Computed values

PBEsol+DMFT run on Ca3CoC4 (C2/m), +1% biaxial strain in the (100) plane finished: electronic heat capacity coefficient γ = 18.048 mJ/(mol K²)
PBEsol+DMFT run on Hf2Ta2NbC5 (I4/mmm), (001) surface, 11.2 Å film finished: electronic heat capacity coefficient γ = 7.17 mJ/(mol K²)
PBEsol+DMFT run on Pb2TiNbO6 (P4/mmm), (001) biaxial strain, ε = +1% finished: electronic heat capacity coefficient γ = 8.39 mJ/(mol K²)
PBEsol+DMFT run on PtRh4 (I4/m) finished: electronic heat capacity coefficient γ = 19.715 mJ/(mol K²)
PBEsol+DMFT run on SrPd2As4 (I4/mmm) finished: electronic heat capacity coefficient γ = 4.326 mJ/(mol K²)
PBEsol+DMFT run on Zr3Co3Zn2Hg (Ama2), Pm order with 67% unlike pairs finished: electronic heat capacity coefficient γ = 24.714 mJ/(mol K²)
PBEsol+DMFT run on Zr2OsCo (R-3m), (110) biaxial strain, ε = -3% (remark: not the ground state) finished: electronic heat capacity coefficient γ = 15.200 mJ/(mol K²)
PBEsol+DMFT run on YTi2As3 (I4/mmm) finished: electronic heat capacity coefficient γ = 13.590 mJ/(mol K²)
PBEsol+DMFT run on Cr2N (P42/mnm) finished: electronic heat capacity coefficient γ = 15.354 mJ/(mol K²)
PBEsol+DMFT run on Pd2Co2Ni2Si3 (Amm2) finished: electronic heat capacity coefficient γ = 18.099 mJ/(mol K²)
PBEsol+DMFT run on IrPt2, film, in (10-10) orientation,, parent-cubic {211} orientation, thickness of about 12 Å, with replacement of the outermost platinum by nickel finished: electronic heat capacity coefficient γ = 14.769 mJ/(mol K²)
PBEsol+DMFT run on L12 PtNi3, (001) biaxial strain, ε = +0.5% finished: electronic heat capacity coefficient γ = 41.40 mJ/(mol K²)
PBEsol+DMFT run on PdPt5AlIn (Immm) finished: electronic heat capacity coefficient γ = 14.360 mJ/(mol K²)
PBEsol+DMFT run on ordered Zr0.5Ti0.5Te (P-6m2), (2,2) superlattice finished: electronic heat capacity coefficient γ = 0.936 mJ/(mol K²)
PBEsol+DMFT run on Ti2S (P-3m1) finished: electronic heat capacity coefficient γ = 3.597 mJ/(mol K²)
PBEsol+DMFT run on TiPt4Al (Cmmm), +2% biaxial strain in the (001) plane finished: electronic heat capacity coefficient γ = 6.264 mJ/(mol K²)
PBEsol+DMFT run on Zr2VFe3 (R-3m), at 12 GPa finished: electronic heat capacity coefficient γ = 39.732 mJ/(mol K²)
PBEsol+DMFT run on MgLaPd2Ge2, film, in (10-10) orientation,, thickness: approx. 8 Å, indexing: ordered cell, substitution: Ni for outermost Pd finished: electronic heat capacity coefficient γ = 9.264 mJ/(mol K²)
PBEsol+DMFT run on LiCo2SbSe4 (I-42m), (001) biaxial strain, ε = -1% finished: electronic heat capacity coefficient γ = 39.744 mJ/(mol K²)
PBEsol+DMFT run on CoFeAs (P4/nmm) finished: electronic heat capacity coefficient γ = 77.76 mJ/(mol K²)
PBEsol+DMFT run on HfV3Pb2C2 (P3m1) finished: electronic heat capacity coefficient γ = 14.344 mJ/(mol K²)
PBEsol+DMFT run on SrMg2Rh (R3m) finished: electronic heat capacity coefficient γ = 4.284 mJ/(mol K²)
PBEsol+DMFT run on TiFe2Al (P4/mmm), (100) biaxial strain, ε = -0.75% finished: electronic heat capacity coefficient γ = 15.924 mJ/(mol K²)
PBEsol+DMFT run on ruthenium monoboride (RuB), film, in (11-20) orientation,, roughly 7 Å in thickness, outermost Ru sites occupied by Os finished: electronic heat capacity coefficient γ = 3.496 mJ/(mol K²)